Q: What does r2SCAN+rVV10 give for C₁₄H₁₃CuN₃OS [P1̄, No. 2]?
A: The total magnetic moment per formula unit is 1.00 μB.

Task: estimate the HSE06 hybrid DFT result for NaBaOsReO₆ [F4̄3m, No. 216].
Answer: total magnetic moment per formula unit 0.00 μB

Task: estimate the r2SCAN meta-GGA result for NaNbN₂ [R3̄m, No. 166].
Answer: total magnetic moment per formula unit 0.00 μB

Task: estimate the r2SCAN meta-GGA result for Ta₂CrFe [Pm3̄m, No. 221] (remark: doubtful: the run may have ended in a false, metastable or unconverged electronic or spin state; another spin order may be lower).
Answer: total magnetic moment per formula unit 0.83 μB

Task: estimate the r2SCAN meta-GGA result for Zr₃SiO₈ [I4̄2m, No. 121].
Answer: total magnetic moment per formula unit 0.00 μB

Task: estimate the r2SCAN+rVV10 result for Ba2YCu4O8 [Cmmm] (remark: in its own antiferromagnetic order).
Answer: total magnetic moment per formula unit 0.00 μB

Q: What does r2SCAN+rVV10 give for SrZrSb [P4/nmm] (remark: the magnetic order is undecided)?
A: The total magnetic moment per formula unit is 0.00 μB.

Q: What does HSE06 hybrid DFT give for Pb2InSbO6 [R3]?
A: The total magnetic moment per formula unit is 0.00 μB.

Task: estimate the r2SCAN+rVV10 result for Nb₃S₄ [P6₃/m, No. 176].
Answer: total magnetic moment per formula unit 0.00 μB

Task: estimate the r2SCAN+rVV10 result for Na₂ScInBr₆ [P3̄, No. 147].
Answer: total magnetic moment per formula unit 0.00 μB

Task: estimate the DFT (PBEsol) result for Ir₂CoPdSi₂ [P3m1, No. 156] (remark: another spin order may be lower).
Answer: total magnetic moment per formula unit 0.73 μB

Task: estimate the HSE06 hybrid DFT result for HfW2O8 [P213].
Answer: total magnetic moment per formula unit 0.00 μB

Q: What does vdW-DF3-opt2 give for La₂PCl₂ [R3̄m, No. 166]?
A: The total magnetic moment per formula unit is 0.00 μB.

Task: estimate the HSE06+D3 result for BS (boron monosulfide) [P3̄m1, No. 164].
Answer: total magnetic moment per formula unit 0.00 μB

Task: estimate the r2SCAN meta-GGA result for ScPt2In [R-3m].
Answer: total magnetic moment per formula unit 0.00 μB

Q: What does r2SCAN meta-GGA give for Zr₄GaPb₂N₂ [P3m1, No. 156]?
A: The total magnetic moment per formula unit is 0.00 μB.

Task: estimate the r2SCAN+U result for CaNiScO₄ [P2₁/c, No. 14].
Answer: total magnetic moment per formula unit 0.00 μB

Task: estimate the r2SCAN+rVV10 result for RbSc₄B₆O₂ [R3̄m, No. 166].
Answer: total magnetic moment per formula unit 0.00 μB

Q: What does HSE06 hybrid DFT give for VCu₅Sn₂ [Pm, No. 6] (remark: the magnetic order is undecided)?
A: The total magnetic moment per formula unit is 0.00 μB.

Task: estimate the r2SCAN meta-GGA result for La3Cu4ThO12 [Im-3].
Answer: total magnetic moment per formula unit 0.00 μB

Q: What does DFT (PBE) give for Cs₄Pd₂Sn₉ [I4, No. 79]?
A: The total magnetic moment per formula unit is 0.00 μB.

Task: estimate the r2SCAN meta-GGA result for Ag₂HfIrO₅ [P4₂/mcm, No. 132].
Answer: total magnetic moment per formula unit 0.00 μB

Task: estimate the HSE06 hybrid DFT result for FeMg6Ge2 [P-62m] (remark: doubtful: the run may have ended in a false, metastable or unconverged electronic or spin state; another spin order may be lower).
Answer: total magnetic moment per formula unit 2.08 μB

Q: What does PBEsol+SOC give for Pd₅Ni [P4/mmm, No. 123]?
A: The total magnetic moment per formula unit is 2.07 μB.